First-principles data

crystal & symmetry & system & functional & remark & result & observed \\
\hline
tetragonal AlNi$_2$Zr$_5$ & I4/mmm, #139 & - & DFT (r2SCAN) & - & DOS(E$_F$) 0.74 per eV per atom & - \\
monoclinic Al$_4$Sc$_2$Sr$_6$O$_{15}$ & C2, #5 & Al$_\text{Sc}$, in the growth environment that most promotes this defect & r2SCAN with HSE06 band edges & further charges may be stable & E$_{form}$ at the VBM (q = +2) -0.48 eV; E$_{form}$ at the VBM (q = -1) 6.24 eV; E$_{form}$ at the VBM (q = -2) 11.23 eV & - \\
rhombohedral InHgPTe & R3m, #160 & (10$\bar{1}$0) biaxial strain, ε$_∥$ = +3%, ε$_⊥$ = 0 & hybrid DFT (HSE06) & doubtful: the gap is so narrow that the bands may be crossed or inverted & calculated direct band gap 0.135 eV & - \\
rhombohedral SnIn$_6$Cl$_8$ & R$\bar{3}$, #148 & - & r2SCAN+rVV10 & - & E$_f$ -1.0 eV atom⁻¹ & - \\
melt-quenched amorphous Te-Sb-S (34 at.% Sb and 30 at.% S, balance Te) & - & - & r2SCAN with HSE06's shift & a learned potential made the glass & refractive index (1550 nm) 3.909 & - \\
tetragonal Bi$_2$Ag$_2$O$_2$SSe & P4mm, #99 & - & r2SCAN+rVV10 & - & directional harmonic mean hole mass ⟨1/m$_h$*⟩⁻¹ 0.463 m0 & - \\
ZrTeS2 & P21/m & - & r2SCAN + spin-orbit coupling & - & E$_g$ (r2SCAN+SOC) 0.21 eV & - \\
rhombohedral ZrYP$_2$ & R$\bar{3}$m, #166 & - & DFT (r2SCAN) & - & ρλ figure of merit along the worst transport axis 15.2 ×10⁻¹⁶ Ω m² & - \\
tetragonal PrSF & P4/nmm, #129 & - & DFT (r2SCAN) & 4f levels left out & E$_{hull}$ 0.0 meV/atom; density 5.75 g/cm3 & density = 5.97 g/cm³ (tetragonal PbFCl type, X-ray density) \\
rhombohedral W$_3$Cr$_2$O$_{12}$ & R$\bar{3}$, #148 & - & r2SCAN+U & - & average Bader charge of Cr 2.02 e; average Bader charge of W 3.06 e; average Bader charge of O -1.10 e & - \\
monoclinic IrCoZr$_2$As$_2$ & Pm, #6 & - & r2SCAN shifted to the HSE06 gap & - & calculated energy difference ΔE (absorption onset minus band gap) 0.33 eV; direct-transition absorption onset at α = 10 × 10⁴ cm⁻¹ 2.38 eV; direct contribution to the absorption coefficient at 589 nm 4.2 per μm; ideal PCE at 0.5 μm absorber thickness (direct transitions only) 20.3 % & - \\
monoclinic Ag$_2$B$_2$SeS$_3$ & C2, #5 & T/K = 600 & DFT (r2SCAN) & - & phononic part of the thermal conductivity 0.89 W/m-K; isotope-pure lattice thermal conductivity (LTC) 0.90 W/m-K; phonon thermal conductivity κ$_{ph}$ in grains of size 100 nm 0.84 W/m-K; lattice thermal diffusivity 0.38 mm²/s; C$_V$/V 2.33 MJ/(m³ K); heat-capacity-weighted phonon–phonon linewidth in per cent of frequency 7.6 & - \\
monoclinic Cs$_2$HgC$_2$O$_6$ & C2/m, #12 & - & DFT (r2SCAN) & - & principal EFG component V$_{zz}$ at the Cs site -6.28 ×10²¹ V/m²; η$_Q$(Cs) 0.17; Cs quadrupolar coupling constant C$_Q$ (absolute value) 0.520 MHz; highest ν$_{NQR}$(Cs) 0.111 MHz; η$_Q$(C) 0.35 & - \\
GaF3 & R-3c & at 300 K & DFT (r2SCAN) & - & median MFP of heat-carrying phonons 25 nm; median heat-carrier speed 3.3 km/s; τ$_{median}$ of heat-conducting phonons 6.9 ps & - \\
orthorhombic PdSr & Pnma, #62 & - & DFT (r2SCAN) & - & ratio of absorption cross-section to particle volume for a small sphere suspended in water at wavelengths of 400 to 700 nm 25 μm²/μm³; ratio of absorption cross-section to particle volume for a small sphere suspended in water at wavelengths of 700 to 1350 nm 6.9 μm²/μm³ & - \\
wurtzite lithium chloride & - & - & DFT (r2SCAN) & - & average Bader charge of Li 0.90 e; average Bader charge of Cl -0.90 e & - \\
tetragonal Ti$_2$Sr$_2$BaO$_7$ & I4/mmm, #139 & holes in the valence band & r2SCAN + spin-orbit coupling & - & maximum power factor divided by relaxation time at 300 K 8.9 ×10¹⁰ W/(m K² s); maximum power factor divided by relaxation time at 600 K 27 ×10¹⁰ W/(m K² s); maximum power factor divided by relaxation time at 900 K 38 ×10¹⁰ W/(m K² s) & - \\
tetragonal Ni$_2$CdO$_4$ & I4$_1$/amd, #141 & - & r2SCAN+U & - & volume 11 Å³ per atom & - \\
orthorhombic Rh$_2$Sc$_7$Se$_2$ & Imm2, #44 & - & DFT (r2SCAN) & - & single-crystal elastic constant C44 35.7 GPa; single-crystal elastic constant C55 49.3 GPa; single-crystal elastic constant C66 53.3 GPa & - \\
Ba2Mn3O8 & C2/m & - & r2SCAN+U & - & E$_f$ -2.3 eV atom⁻¹ & - \\
monoclinic VCa$_5$O$_6$ & C2/m, #12 & +1% axial strain in the [010] direction & DFT (PBEsol) & not the ground state & volume 13 Å³ per atom & - \\
ferroelectric sodium nitrite & - & - & DFT (r2SCAN) & signs depend on the cell's orientation & optical-phonon contribution to the Pockels tensor element r$_{23}$ -0.05 pm/V; optical-phonon contribution to the Pockels tensor element r$_{42}$ 0.70 pm/V; optical-phonon contribution to the Pockels tensor element r$_{33}$ 0.13 pm/V; optical-phonon contribution to the Pockels tensor element r$_{51}$ -0.09 pm/V; optical-phonon contribution to the Pockels tensor element r$_{13}$ 0.09 pm/V & - \\
orthorhombic Ga$_2$Ni$_8$B & Immm, #71 & - & DFT (r2SCAN) & - & E$_f$ -0.2 eV atom⁻¹ & - \\
rhombohedral GaScLi$_2$Br$_6$ & R3, #146 & - & r2SCAN+rVV10 & - & mean Bader basin volume V$_{Bader}$ of Li 4.0 Å³; mean Bader basin volume V$_{Bader}$ of Sc 10.5 Å³; mean Bader basin volume V$_{Bader}$ of Ga 22.9 Å³; mean Bader basin volume V$_{Bader}$ of Br 37.1 Å³ & - \\
Ca2Bi & P4/nmm & - & r2SCAN+rVV10 & - & L* (CIELAB colour) 65; a* value 3; b* value -8; colour coordinate C* (CIELAB) 8 & - \\
orthorhombic Al$_6$IrRh$_5$ & Cmmm, #65 & - & DFT (r2SCAN) & - & orbital-resolved DOS at E$_F$ for Rh 4d (eV⁻¹ per Rh atom) 0.38; orbital-resolved DOS at E$_F$ for Ir 5d (eV⁻¹ per Ir atom) 0.26; orbital-resolved DOS at E$_F$ for Al 3p (eV⁻¹ per Al atom) 0.14 & - \\
2H-MoTe2 & P63/mmc & Re on Mo's site, in the growth that favours it most & r2SCAN+rVV10 with HSE06 band edges & - & E$_{form}$ at the VBM (q = +1) 0.18 eV; E$_{form}$ at the VBM (q = 0) 1.07 eV; E$_{form}$ at the VBM (q = -1) 2.23 eV & - \\
monoclinic Ti$_{13}$Mg$_5$O$_{30}$ & Pm, #6 & - & DFT (r2SCAN) & - & B$_0$ 180 GPa & - \\
tetragonal Mg$_4$Ca$_3$Ba & P4/mmm, #123 & - & DFT (r2SCAN) & - & B$_0$ 23 GPa & - \\
rhombohedral Co$_9$Zr$_2$Hf & R$\bar{3}$m, #166 & (0001) plane strained biaxially by +1% & MACE-MPA-0 (machine-learned potential) & - & E(ε) − E(0) 2.487 meV/atom; average in-plane stress (tensile positive) 2.917 GPa & - \\
monoclinic Pb$_2$BaGeCl$_8$ & P2/m, #10 & - & r2SCAN+rVV10 & - & barium 5p occupation number per atom 6.0; VBM-referenced center of mass of the occupied Ba 5p partial DOS -10.81 eV; lead 6s occupation number per atom 2.0; VBM-referenced center of mass of the occupied Pb 6s partial DOS -5.92 eV; lead 6p occupation number per atom 1.2; germanium 4s occupation number per atom 2.0 & - \\
tetragonal Cr$_2$MoW$_3$(110) & P4/mmm, #123 & 4.3 Å thin film & DFT (LDA) & - & N(E) within ~0.2 eV of E$_F$ 1.238 states/eV per atom & - \\